First-principles data

formula & case & method & remark & transition level above valence band (+2/+1) [eV] & transition level above valence band (+1/0) [eV] & transition level above valence band (+2/0) [eV] \\
\hline
melt-quenched amorphous Hf$_{33.33}$O$_{66.67}$ & Mg in an interstitial position (Mg$_\text{i}$), ⟨…⟩ over sites & r2SCAN & the same calculation in HSE06 failed its lab check; a learned potential made the glass & 3.72 & 3.82 & 3.77 \\